Calculated properties

Within r2SCAN meta-GGA, BaCd$_{2}$ in Imma is found to have an α²F-weighted log-average phonon energy from r2SCAN of 5.4 meV, a r2SCAN London penetration depth λ$_{L}$ in the clean limit of 86 nm, a clean-limit coherence length (r2SCAN) of 767 nm and a λ⟨ω²⟩ of 26 meV². Within r2SCAN meta-GGA, CaYSi$_{4}$ in I$\bar{4}$m2 is found to have an α²F-weighted log-average phonon energy from r2SCAN of 18.8 meV, a r2SCAN London penetration depth λ$_{L}$ in the clean limit of 53 nm, a clean-limit coherence length (r2SCAN) of 256 nm, a superconducting gap variation over the Fermi surface (r2SCAN) of 41 % and a λ⟨ω²⟩ (r2SCAN) of 362 meV². Within r2SCAN meta-GGA, Nb6AlTe in F4132 is found to have an α²F-weighted log-average phonon energy from r2SCAN of 17.4 meV, a r2SCAN London penetration depth λ$_{L}$ in the clean limit of 91 nm, a clean-limit coherence length (r2SCAN) of 14 nm, a superconducting gap variation over the Fermi surface (r2SCAN) of 27 % and a λ⟨ω²⟩ (r2SCAN) of 360 meV². Zr$_{6}$RuPbSe in P$\bar{6}$ was studied in r2SCAN meta-GGA, where its α²F-weighted log-average phonon energy from r2SCAN equals 13.9 meV, its r2SCAN London penetration depth λ$_{L}$ in the clean limit equals 73 nm, its clean-limit coherence length (r2SCAN) equals 119 nm, its superconducting gap variation over the Fermi surface (r2SCAN) equals 38 % and its λ⟨ω²⟩ (r2SCAN) equals 155 meV².